{"formula": "HfZr3Pd4Cu4In4", "sg": "P-43m, no. 215", "xc": "r²SCAN", "DOS within ~0.4 eV of EF [states/eV per atom]": 0.400, "mixing energy relative to ZrPdCuIn and HfPdCuIn in the F-43m structure [meV per atom]": -0.613}
{"formula": "intermetallic Nb3WIr2Pt6", "sg": "Pmm2, no. 25", "case": "(001) face", "xc": "r²SCAN", "E_surf [J/m2]": 2.22}
{"formula": "rubidium zinc chloride (RbZnCl3)", "sg": "P21, no. 4", "case": "neutral zinc vacancy (V_Zn), in the zinc-rich limit", "xc": "r²SCAN", "ΔEf [eV]": 4.66}
{"formula": "intermetallic V2Rh3", "sg": "Immm, no. 71", "case": "(010) face, 3.6-Å-thick slab", "xc": "HSE06", "remark": "doubtful", "workfunction [eV]": 4.36}
{"formula": "cesium lanthanum uranium oxide (Cs3LaU2O9)", "sg": "P-3m1, no. 164", "xc": "r2SCAN shifted to the HSE06 gap", "RI (long-wavelength limit)": 2.06, "high-frequency relative permittivity": 4.23, "index of refraction n for 589 nm light": 2.12, "double refraction at long wavelengths": 0.004, "589 nm birefringence": 0.005, "Abbe coefficient": 24}
{"formula": "TiRh3Ga2", "sg": "Cmme", "xc": "r²SCAN", "mean atomic volume [A^3/atom]": 13.9}
{"formula": "CH8BeF4LiNO", "sg": "P21/c, no. 14", "xc": "r2SCAN+rVV10", "mean force-constant self-term for Li [N/m]": 94, "mean force-constant self-term for Be [N/m]": 310, "mean force-constant self-term for C [N/m]": 868, "mean force-constant self-term for O [N/m]": 544, "mean force-constant self-term for N [N/m]": 1007, "mean force-constant self-term for H [N/m]": 255}
{"formula": "UOI3", "sg": "C2/m, no. 12", "xc": "r2SCAN+rVV10", "O atomic magnetic moment μ(O) [μ_B]": 0.00}
{"formula": "YGaSn2", "sg": "I4/mmm", "xc": "r²SCAN", "energy width ΔE of the hyperbolic window [eV]": 0.00, "interband ε2 averaged over 800–2500 nm": 52}
{"formula": "Hg0.5625Mg0.4375S0.5625Te0.4375/Hg0.5Zn0.5S0.9375Se0.0625 heterojunction on a (001) Hg0.25Cd0.75S substrate", "xc": "HSE06 + SOC", "conduction-band offset (second layer minus the first layer) [eV]": -0.104, "valence-band offset (first layer minus the second layer) [eV]": 0.591, "calculated band gap of the first layer [eV]": 0.801, "calculated band gap of the second layer [eV]": 1.288}
{"formula": "hafnium molybdenum carbide (Hf2Mo2C3)", "sg": "C2/m, no. 12", "xc": "r²SCAN", "NN Mo–C separation [Å]": 2.10, "NN Hf–C separation [Å]": 2.23}
{"formula": "Lu4SnGeTe2", "sg": "I-4", "xc": "PBEsol", "remark": "doubtful: the cell and its end members may not have kept one structure", "mixing energy relative to Lu2GeTe and Lu2SnTe in the I-42d structure [meV per atom]": 0.133}
{"formula": "beryllium indium telluride (BeIn2Te4)", "sg": "I-4, no. 82", "xc": "HSE06", "calculated Eg^dir [eV]": 1.76, "calculated SOC-corrected band gap [eV]": 1.43}
{"formula": "lithium praseodymium erbium telluride (Li4PrEr3Te8)", "sg": "R-3m, no. 166", "xc": "r2SCAN+rVV10 shifted to the HSE06 gap", "remark": "4f levels left out", "calculated absorption threshold measured from the band-gap energy [eV]": 1.09, "lowest photon energy with direct absorption coefficient α_dir ≥ 10 μm⁻¹ [eV]": 2.81, "589 nm absorption coefficient due to k-conserving transitions [per μm]": 0.29, "η_max of an ideal 0.5 μm thick solar cell (direct transitions only) [%]": 10.7}
{"formula": "intermetallic TaWMo2", "sg": "Imm2, no. 44", "case": "(010) face, 9.0-Å-thick slab", "xc": "HISS", "remark": "doubtful: it includes the strain energy of another functional's geometry", "E_surf [J/m2]": 3.56}
{"formula": "La2ZrSn2", "sg": "Immm", "xc": "SevenNet-l3i5 (machine-learned potential)", "Voigt–Reuss–Hill shear modulus [GPa]": 23.20, "Hill-averaged Young's modulus [GPa]": 60.71, "VRH Poisson's ratio": 0.308, "longitudinal sound velocity vl (polycrystalline) [km/s]": 3.588, "polycrystalline transverse sound velocity [km/s]": 1.889, "θD from the mean sound velocity [K]": 200.2}